At the rev-vdW-DF2 level, antimonselite (antimony selenide) shows a cell volume V (Z = 4) of 570.0 Å³.
According to MEAM (force field), 3C-silicon carbide has a cell volume V of 82.85 Å³, a number of atoms in the cell of 8 and a volume per atom of 10.36 Å³.
According to PBE, fluorite-type LuH2 (space group Fm-3m) has a cell volume V of 125.9 Å³ and a number of formula units Z of 4.
According to r2SCAN, B2NAs (space group Pm) has a cell volume V of 122.4 Å³, a number of formula units Z of 3 and a volume per atom of 10.20 Å³.
According to MACE-MPA-0+D3(BJ) (machine-learned potential), wurtzite gallium arsenide (space group P6₃mc) has a cell volume V (4 atoms) of 91.77 Å³ and a volume per atom of 22.94 Å³.
At the rMS-RPBEl level, ordered CuIn₀.₅Ga₀.₅Se₂ (space group I-42m) shows a cell volume V (16 atoms) of 378.2 Å³ and a volume per atom of 23.64 Å³.
According to PET-MAD-S 1.6 (machine-learned potential), Ga₃InRh₄Zr₄ (space group Imm2) has a cell volume V of 417.8 Å³ and a number of formula units Z of 2.
At the SevenNet-0 (machine-learned potential) level, CuInTe₂ (copper indium telluride) (space group Pmn2₁) shows a cell volume V of 249.7 Å³, a number of atoms in the cell of 8 and a volume per atom of 31.21 Å³.